Simulation summary

FeOTe (space group Pmma) | HSE06 | calculated band gap: 0.00 eV
LiTl2Rh3F12 (space group R-3m) | r2SCAN | electron occupation of the 6s subshell per thallium atom: 1.9 | centroid of the occupied Tl 6s PDOS (E_VBM = 0): -3.25 eV | electron occupation of the 6p subshell per thallium atom: 0.3 | centroid of the occupied Tl 6p PDOS (E_VBM = 0): -3.75 eV | electron occupation of the 4d subshell per rhodium atom: 7.1 | centroid of the occupied Rh 4d PDOS (E_VBM = 0): -2.12 eV
Ti4GaSn (space group C2/m) | r2SCAN | bandgap calculated with spin–orbit coupling (SOC): 0.00 eV
RbTl2UCl8 (space group P2/m) | r²SCAN+rVV10 shifted to the HSE06 gap | refractive index for 589 nm light polarised at an angle of 7° to the a-axis: 1.90 | refractive index nb at 589 nm: 1.95 | n(589 nm) nearly ⊥ ab: 2.24
Ruddlesden–Popper Sr3V2O7 | r2SCAN | on-site magnetic moment m_V: 0.81 Bohr magnetons
fibrous red phosphorus (space group P-1), point defect Li_i | r²SCAN+rVV10 with HSE06 band edges | (+1/0) CTL above the VBM: 2.25 eV | (+1/0) CTL below the CBM: 0.10 eV
BaSrSn (space group F-43m) | r2SCAN | bulk modulus B0: 24 GPa
Co5Pt2 (space group C2/m) | HSE06 (remark: doubtful: it includes the strain energy of another functional's geometry) | E_f: -0.25 eV per atom
amorphous SiO (atomic ratio Si:O = 33.3:66.7), point defect Fe_i | HSE06 (remark: this method missed its lab check; a learned potential made the glass; HSE06 spreads holes too much in silica) | SD of vertical charge transition level from E_VBM across defect sites (q: +2 → +1): 0.25 eV | SD of vertical charge transition level from E_VBM across defect sites (q: +1 → +2): 0.92 eV | SD of vertical charge transition level from E_VBM across defect sites (q: +1 → 0): 0.71 eV | SD of vertical charge transition level from E_VBM across defect sites (q: 0 → +1): 0.88 eV
C28H32CdO9 (space group C2) | r²SCAN+rVV10 | average Bader volume of Cd: 16.5 Å3 | average Bader volume of H: 5.5 Å3 | average Bader volume of C: 9.6 Å3 | average Bader volume of O: 17.3 Å3
Y7BiSe5 (space group Cmcm) | r²SCAN+rVV10 | average Bader volume of Y: 18.2 Å3 | average Bader volume of Bi: 44.5 Å3 | average Bader volume of Se: 31.5 Å3
Ca3MgGa2 (space group P4/mmm) | r2SCAN | ε″ (interband, 3 eV): 6.0 | ε″ (interband, 5 eV): 4.1